Calculated properties

| crystal | space group | system | theory | remark | result |
|---|---|---|---|---|---|
| BaSrS2 | R-3m | at 600 K | r2SCAN+rVV10 | - | phononic part of the thermal conductivity 2.8 W m⁻¹ K⁻¹; isotopically pure lattice thermal conductivity 2.9 W m⁻¹ K⁻¹; lattice contribution to the thermal conductivity with 100 nm grains 2.0 W m⁻¹ K⁻¹; thermal diffusivity α (lattice only) 2.1 mm²/s; isochoric heat capacity per unit volume 1.37 MJ/(m³ K); heat-capacity-weighted anharmonic linewidth-to-frequency ratio in percent 3.9 |
| Mg2BN2Br | C2/c | at 300 K | r²SCAN | - | phononic part of the thermal conductivity 4.4 W m⁻¹ K⁻¹; isotopically pure lattice thermal conductivity 4.5 W m⁻¹ K⁻¹; lattice contribution to the thermal conductivity with 100 nm grains 3.5 W m⁻¹ K⁻¹; thermal diffusivity α (lattice only) 2.3 mm²/s; isochoric heat capacity per unit volume 1.95 MJ/(m³ K); heat-capacity-weighted anharmonic linewidth-to-frequency ratio in percent 1.9 |
| Mg5Si2O8F2 | P21/c | at 600 K | r²SCAN | - | phononic part of the thermal conductivity 4.7 W m⁻¹ K⁻¹; isotopically pure lattice thermal conductivity 4.8 W m⁻¹ K⁻¹; lattice contribution to the thermal conductivity with 100 nm grains 4.0 W m⁻¹ K⁻¹; thermal diffusivity α (lattice only) 1.3 mm²/s; isochoric heat capacity per unit volume 3.54 MJ/(m³ K); heat-capacity-weighted anharmonic linewidth-to-frequency ratio in percent 3.0 |
| Cu2MnGaSe4 | I-4 | at 300 K | r²SCAN | metallic, and in good metals electrons carry most of the heat; the lattice part leaves out scattering by electrons, so may be too high | phononic part of the thermal conductivity 7.8 W m⁻¹ K⁻¹; isotopically pure lattice thermal conductivity 7.9 W m⁻¹ K⁻¹; lattice contribution to the thermal conductivity with 100 nm grains 3.6 W m⁻¹ K⁻¹; thermal diffusivity α (lattice only) 4.4 mm²/s; isochoric heat capacity per unit volume 1.78 MJ/(m³ K); heat-capacity-weighted anharmonic linewidth-to-frequency ratio in percent 1.5 |
| RbSnIO6 | P6322 | calculated at 600 K | r²SCAN | - | phononic part of the thermal conductivity 2.3 W m⁻¹ K⁻¹; isotopically pure lattice thermal conductivity 2.3 W m⁻¹ K⁻¹; lattice contribution to the thermal conductivity with 100 nm grains 1.9 W m⁻¹ K⁻¹; thermal diffusivity α (lattice only) 1.0 mm²/s; isochoric heat capacity per unit volume 2.22 MJ/(m³ K); heat-capacity-weighted anharmonic linewidth-to-frequency ratio in percent 3.0 |
| CoMn2Ti2S8 | C2/m | at 600 K | r²SCAN | metallic, and in good metals electrons carry most of the heat; the lattice part leaves out scattering by electrons, so may be too high | lattice thermal conductivity along the a axis 0.99 W m⁻¹ K⁻¹; lattice thermal conductivity along [010] 2.1 W m⁻¹ K⁻¹; κ_ph ∥ c 1.2 W m⁻¹ K⁻¹ |
| YHSe | P-6m2 | calculated at 600 K | r²SCAN | - | phononic part of the thermal conductivity 12 W m⁻¹ K⁻¹; isotopically pure lattice thermal conductivity 13 W m⁻¹ K⁻¹; lattice contribution to the thermal conductivity with 100 nm grains 8.8 W m⁻¹ K⁻¹; thermal diffusivity α (lattice only) 5.4 mm²/s; isochoric heat capacity per unit volume 2.16 MJ/(m³ K); heat-capacity-weighted anharmonic linewidth-to-frequency ratio in percent 1.0 |
| Gd5As2O10I | C2/m | at 300 K | r²SCAN | - | phononic part of the thermal conductivity 2.5 W m⁻¹ K⁻¹; isotopically pure lattice thermal conductivity 2.5 W m⁻¹ K⁻¹; lattice contribution to the thermal conductivity with 100 nm grains 2.0 W m⁻¹ K⁻¹; thermal diffusivity α (lattice only) 1.1 mm²/s; isochoric heat capacity per unit volume 2.21 MJ/(m³ K); heat-capacity-weighted anharmonic linewidth-to-frequency ratio in percent 3.1 |
| β-KBiP2Se6 | - | calculated at 300 K | r2SCAN+rVV10 | - | phononic part of the thermal conductivity 0.37 W m⁻¹ K⁻¹; isotopically pure lattice thermal conductivity 0.38 W m⁻¹ K⁻¹; lattice contribution to the thermal conductivity with 100 nm grains 0.32 W m⁻¹ K⁻¹; thermal diffusivity α (lattice only) 0.27 mm²/s; isochoric heat capacity per unit volume 1.41 MJ/(m³ K); heat-capacity-weighted anharmonic linewidth-to-frequency ratio in percent 4.4 |
| Ca3SnTe4 | P4/mmm | calculated at 300 K | r2SCAN+rVV10 | - | phononic part of the thermal conductivity 3.7 W m⁻¹ K⁻¹; isotopically pure lattice thermal conductivity 3.8 W m⁻¹ K⁻¹; lattice contribution to the thermal conductivity with 100 nm grains 2.9 W m⁻¹ K⁻¹; thermal diffusivity α (lattice only) 3.0 mm²/s; isochoric heat capacity per unit volume 1.26 MJ/(m³ K); heat-capacity-weighted anharmonic linewidth-to-frequency ratio in percent 2.2 |
| Mn2Pd3O8 | C2/m | at 600 K | r2SCAN+U | - | phononic part of the thermal conductivity 7.7 W m⁻¹ K⁻¹; isotopically pure lattice thermal conductivity 7.8 W m⁻¹ K⁻¹; lattice contribution to the thermal conductivity with 100 nm grains 5.2 W m⁻¹ K⁻¹; thermal diffusivity α (lattice only) 2.4 mm²/s; isochoric heat capacity per unit volume 3.26 MJ/(m³ K); heat-capacity-weighted anharmonic linewidth-to-frequency ratio in percent 2.3 |
| La2(SeO3)3 (lanthanum selenite) | Pnma | calculated at 300 K | r²SCAN | - | phononic part of the thermal conductivity 1.0 W m⁻¹ K⁻¹; isotopically pure lattice thermal conductivity 1.1 W m⁻¹ K⁻¹; lattice contribution to the thermal conductivity with 100 nm grains 0.95 W m⁻¹ K⁻¹; thermal diffusivity α (lattice only) 0.50 mm²/s; isochoric heat capacity per unit volume 2.10 MJ/(m³ K); heat-capacity-weighted anharmonic linewidth-to-frequency ratio in percent 4.5 |
| ordered Mg0.5Zn0.5V2O5 | Amm2 | calculated at 600 K | r2SCAN+U | - | phononic part of the thermal conductivity 2.3 W m⁻¹ K⁻¹; isotopically pure lattice thermal conductivity 2.3 W m⁻¹ K⁻¹; lattice contribution to the thermal conductivity with 100 nm grains 2.1 W m⁻¹ K⁻¹; thermal diffusivity α (lattice only) 0.77 mm²/s; isochoric heat capacity per unit volume 2.97 MJ/(m³ K); heat-capacity-weighted anharmonic linewidth-to-frequency ratio in percent 7.4 |
| Y6CrSi2S14 | P1 | calculated at 600 K | r²SCAN | - | phononic part of the thermal conductivity 0.97 W m⁻¹ K⁻¹; isotopically pure lattice thermal conductivity 0.97 W m⁻¹ K⁻¹; lattice contribution to the thermal conductivity with 100 nm grains 0.87 W m⁻¹ K⁻¹; thermal diffusivity α (lattice only) 0.50 mm²/s; isochoric heat capacity per unit volume 1.93 MJ/(m³ K); heat-capacity-weighted anharmonic linewidth-to-frequency ratio in percent 5.0 |
| MgFeSiO4 | Pnma | at 600 K | r2SCAN+U | - | phononic part of the thermal conductivity 3.5 W m⁻¹ K⁻¹; isotopically pure lattice thermal conductivity 3.5 W m⁻¹ K⁻¹; lattice contribution to the thermal conductivity with 100 nm grains 2.9 W m⁻¹ K⁻¹; thermal diffusivity α (lattice only) 0.99 mm²/s; isochoric heat capacity per unit volume 3.48 MJ/(m³ K); heat-capacity-weighted anharmonic linewidth-to-frequency ratio in percent 4.4 |
| AgCu2F6 | C2/m | at 300 K | r²SCAN | - | lattice thermal conductivity along the a axis 2.3 W m⁻¹ K⁻¹; lattice thermal conductivity along [010] 2.8 W m⁻¹ K⁻¹; κ_ph ∥ c 1.7 W m⁻¹ K⁻¹ |